formula	symmetry	theory	result
Ag8Cu	P-1	SevenNet-0 (machine-learned potential)	unit cell volume (9 atoms) 156.9 Å³
antiferroelectric potassium cyanide	-	DFT-HSE06	unit cell volume (Z = 2) 138.9 Å³